{"formula": "B2NP", "sg": "P-4m2", "xc": "PET-MAD-S 1.6+D3(BJ) (machine-learned potential)", "B0 [GPa]": 239}